Calculated properties

r2SCAN + spin-orbit coupling run on Li2RbS4V (space group Ama2) finished: energy separation of the spin-split valence bands = 0.00 meV, SOC-induced conduction-band spin splitting = 0.00 meV
spin-polarised G0W0@r2SCAN (with PBEsol+U's spin-orbit coupling added) run on delafossite CuFeO2 (space group R-3m), start: r²SCAN finished: exchange splitting of the conduction band edge from G0W0 on top of r2SCAN including spin-orbit coupling = 0.00 eV, onset of unoccupied d states measured from the conduction band bottom (G0W0+SOC, r2SCAN starting point) = 0.00 eV
r2SCAN meta-GGA run on FrH4LiN2 (space group P6222) finished: energy above the hull (EAH) = 0.0 meV/atom, calculated density = 4.33 g/cc, formation energy with SOC = -0.488 eV/atom
r2SCAN meta-GGA run on AuHfZn (space group P-6m2) finished: density of states at the Fermi level with spin-orbit coupling = 0.60 per eV per atom
MACE-MPA-0+D3(BJ) (machine-learned potential) run on ordered Sr0.5Ca0.5Bi2O4 (space group Cm) finished: min. optical phonon freq. at Γ (imag. as negative) = 34.01 cm^-1
HSE06 hybrid DFT run on Ge2In6Pd (space group P-62m) finished: computed VBM–CBM gap = 0.0 eV
r2SCAN meta-GGA run on chalcopyrite NaPN2 (space group I-42d) finished: energy above the hull (EAH) = 0.0 meV/atom, E_coh per atom = 4.31 eV/atom, calculated density = 3.17 g/cc
HSE06 hybrid DFT run on AgTiZn (space group P-6m2), at the lattice parameters of HfAgZn finished: computed VBM–CBM gap = 0.0 eV